First-principles data

RbNaPtC2 (space group P3m1, no. 156); r2SCANh; unit-cell volume (5 atoms) 115.7 Å³